DFT results

Crystal	Symmetry	System	Functional	Remark	Result
LiYZnP2	#156	-	DFT (r2SCAN)	-	hull distance 31 meV per atom; cohesive energy 3.90 eV per atom; ρ 4.01 g/cm^3
interface of CaHfxSn1−xO3 (x = 0.75) with Sr0.5Ca0.5Zr0.75Ti0.25O3, strained to NdScO3 (001)	-	-	a dielectric-dependent hybrid+SOC	-	valence band lineup (CaHf0.75Sn0.25O3 measured from Sr0.5Ca0.5Zr0.75Ti0.25O3) -0.179 eV; calculated Eg(CaHf0.75Sn0.25O3) 6.530 eV; calculated Eg(Sr0.5Ca0.5Zr0.75Ti0.25O3) 4.868 eV
Mn2RhPt	I4/mmm	-	DFT (r2SCAN)	-	shortest Mn–Pt distance 2.68 Å; shortest Mn–Rh distance 2.68 Å
CaNiGeN	#129	-	DFT (r2SCAN)	-	bulk modulus B 116 GPa
HgBrCl	P21/m	-	r2SCAN+rVV10	-	per-atom electron population of the occupied Hg(5d) states 9.9; band center ε_5d − E_VBM of occupied Hg states -5.57 eV; per-atom electron population of the occupied Br(4p) states 5.5; band center ε_4p − E_VBM of occupied Br states -1.53 eV; per-atom electron population of the occupied Cl(3p) states 5.6; band center ε_3p − E_VBM of occupied Cl states -1.94 eV
TiPd2Pt	#63	-	DFT (r2SCAN)	-	Fermi-level DOS projected onto Ti 3d orbitals (per eV per Ti atom) 0.37; Fermi-level DOS projected onto Pd 4d orbitals (per eV per Pd atom) 0.17; Fermi-level DOS projected onto Pt 5d orbitals (per eV per Pt atom) 0.13
InGaAsP	#160	temperature: 600, bands: hse06, carriers: holes, doping: 19	strained cells' levels (r2SCAN, without spin-orbit coupling)	-	hole deformation potential 3.3 eV
Sr2Si5N8	#31	-	DFT (r2SCAN)	-	clamped-ion dielectric permittivity ε(∞) 4.27; ionic part of the relative permittivity 8.15; refractive index n 2.07; birefringence 0.020; R (below Eg) 0.121; electronic part of the polarisability (αel) 22.6 Å³ per formula unit
MnSb4O12	#1	-	r2SCAN+U	-	hull distance 50 meV per atom; ρ 6.07 g/cm^3; DFT+SOC formation energy -1.525 eV per atom
Zr3Ru5B2	#127	-	DFT (r2SCAN)	-	400–700 nm absorption cross section per volume of a sphere in water in the small-particle limit 7.4 μm²/μm³; 700–1350 nm absorption cross section per volume of a sphere in water in the small-particle limit 5.0 μm²/μm³
ZrO2 covered by Ni3Pt	-	-	r2SCAN with HSE06 band edges	a learned potential made the glass; doubtful	hole Schottky barrier 3.352 eV
Ti6PtAs2	P-62m	-	DFT (r2SCAN)	-	interband contribution to ε2 at 0.5 eV 53; interband contribution to ε2 at 0.75 eV 45; interband contribution to ε2 at 1 eV 32; interband contribution to ε2 at 1.25 eV 40; interband contribution to ε2 at 1.5 eV 37; interband contribution to ε2 at 2 eV 23